1. Ca₂Ni [Pnma, no. 62]: PBEsol mean density of states in a window of roughly ±0.4 eV centred on EF 0.796 states/eV per atom
2. AgAu [Pm-3m, no. 221], superlattice with 1/1 periodicity: SG4 mean density of states in a window of roughly ±0.4 eV centred on EF 0.282 states/eV per atom
3. TiPdGe [Pnma]: mBEEF (remark: doubtful: the average over energy may be far from the value at the Fermi level itself, and can even change the other way) mean density of states in a window of roughly ±0.4 eV centred on EF 0.419 states/eV per atom
4. A15 Mo₃Pt [Pm-3n, no. 223]: LDA mean density of states in a window of roughly ±0.4 eV centred on EF 0.985 states/eV per atom
5. Fe₂Pd₈Ir [C2/m, no. 12]: r2SCAN mean density of states in a window of roughly ±0.4 eV centred on EF 0.848 states/eV per atom, spin polarisation near the Fermi level -29.54 %, maximum local spin moment 3.470 μ_B
6. Mg₄La₂IrCu [Amm2, no. 38]: HSE06 mean density of states in a window of roughly ±0.4 eV centred on EF 0.475 states/eV per atom
7. Sr₂IrZn [R3m, no. 160]: r2SCAN mean density of states in a window of roughly ±0.4 eV centred on EF 0.562 states/eV per atom
8. Hf₂FeNi₆ [C2/m, no. 12]: OFR2 mean density of states in a window of roughly ±0.4 eV centred on EF 0.866 states/eV per atom, spin polarisation near the Fermi level -25.11 %, maximum local spin moment 2.333 μ_B
9. TiAg [R-3m, no. 166]: PBEsol mean density of states in a window of roughly ±0.4 eV centred on EF 1.191 states/eV per atom
10. VCrN [P-31m, no. 162], superlattice with 2/2 periodicity: LDA mean density of states in a window of roughly ±0.4 eV centred on EF 0.874 states/eV per atom
11. L12 TaCo3 [Pm-3m]: r2SCAN mean density of states in a window of roughly ±0.4 eV centred on EF 0.824 states/eV per atom
12. 2H-TaS2 [P63/mmc], Bi substituting for Ta, 25% Bi: HSE06+D3(BJ) mean density of states in a window of roughly ±0.4 eV centred on EF 0.517 states/eV per atom